Simulation summary

| Compound | Space group | System | Method | Remark | Result |
|---|---|---|---|---|---|
| Cs2Au2SnS4 | Fddd | at 300 K | r2SCAN+rVV10 | - | median speed (heat carriers along the worst direction) 0.96 km/s; median lifetime (heat carriers along the worst direction) 32 ps |
| crystalline Mo3Ru/a-HfO2 interface, with 2 O/nm² at the interface | - | - | r2SCAN | a learned potential made the glass; this method failed its lab check | effective work function 4.426 eV |
| Ta2WGe2 | No. 127 | - | PBEsol | - | density of states within about 0.2 eV of the Fermi level 0.546 states/eV per atom |
| Hf3ZrCN3 | No. 221 | - | r2SCAN | - | electrons per atom (filled shells, N 2p) 4.1; band centre from the Fermi level (filled shells, N 2p) -5.54 eV |
| In3CrF6 | No. 148 | - | r2SCAN+U | without LO-TO splitting | highest zone-center phonon frequency 504 cm-1 |
| EuThSi2O7 | C2 | - | r2SCAN | - | nearest neighbours (Si–O) 1.62 Å; nearest neighbours (Th–O) 2.31 Å; nearest neighbours (Eu–O) 2.44 Å |
| HoPt2In | No. 194 | - | r2SCAN | - | mean on site force constant (Ho) 106 N/m; mean on site force constant (Pt) 109 N/m; mean on site force constant (In) 139 N/m |
| TaFeGe | Pnma | - | r2SCAN | - | electrons per atom (filled shells, Ta 5d) 4.2; band centre from the Fermi level (filled shells, Ta 5d) -2.91 eV; electrons per atom (filled shells, Fe 3d) 6.8; band centre from the Fermi level (filled shells, Fe 3d) -2.94 eV; electrons per atom (filled shells, Ge 4s) 1.3; band centre from the Fermi level (filled shells, Ge 4s) -10.33 eV |
| CuScS2 | P3m1 | Cu on Sc's site, in the growth that favours it most | r2SCAN with HSE06 band edges | further charges may be stable | formation energy with Fermi level at valence band top (charge -1) 1.46 eV; formation energy with Fermi level at valence band top (charge -2) 1.81 eV |
| CuMg2O3 (201) surface | No. 12 | O termination above CuMg2O | r2SCAN | - | moment within spheres of topmost atoms (Cu) 0.57 μB |
| UGeTe4 | No. 36 | - | r2SCAN+rVV10 | - | net magnetic moment 0.00 μB/atom |
| Rh3Te8 (02-21) surface | No. 148 | - | RPBE | - | adsorption energy of C by RPBE 3.87 eV; adsorption energy of CH3 by RPBE 1.11 eV; adsorption energy of C less that of CH3 by RPBE 2.76 eV |